DFT results

When Hg₄MgTe₅ (100) [I-4m2, no. 119] (terminated by Hg4MgTe5 over Hg4MgTe5, from the bulk band edges) is calculated with HSE06, the surface electron affinity is 4.9 eV.
When Cu₄Se₄Ti (112) [I-42m, no. 121] (terminated by Ti over 4 Se, from the bulk band edges) is calculated with r2SCAN, the surface electron affinity is 2.7 eV.
We ran PBEsol on Li₂N₅Ta₃ (110) [C2/m, no. 12] (slab thickness = 7.7 Å) and found that its surface electron affinity is 3.2 eV.
When As₄BGa₂In (11-20) [R3m, no. 160] (slab thickness = 7.8 Å) is calculated with HSE03, the surface electron affinity is 3.9 eV.
When BCuHg₂S₄ (100) [I-4, no. 82] (terminated by S over S, from the bulk band edges) is calculated with HSE06, the surface electron affinity is 4.2 eV.
When the (110) surface of CsO [Cmce] (8.0 Å film) is calculated with LDA, the surface electron affinity is 1.2 eV.
When BiS₃Sc (001) [P2₁/m, no. 11] (terminated by S over Bi, from the bulk band edges) is calculated with HSE06, the surface electron affinity is 4.4 eV.
When Gd₁₁O₂₄Y₅ (001) [C2, no. 5] (terminated by GdO₃ over 2 Gd, from the bulk band edges) is calculated with r2SCAN, the surface electron affinity is 0.7 eV.
When the (010) surface of Pb3SnS4 [P21/m] (4.1 Å film) is calculated with LDA, the surface electron affinity is 3.6 eV.
We ran LDA on Cu₂GeHgSSe₃ (010) [Cm, no. 8] (slab thickness = 16.1 Å) and found that its surface electron affinity is 5.1 eV.
We ran r2SCAN on Ag₂GeO₃ (011) [P2₁2₁2₁, no. 19] (terminated by Ag over a half-occupied layer of Ag and O, from the bulk band edges) and found that its surface electron affinity is 4.4 eV.
We ran r2SCAN on the (33-1) surface of ZnBe2Se3 [Cc] (ending in ZnBe2Se2 over Se, from the bulk band edges) and found that its surface electron affinity is 3.0 eV.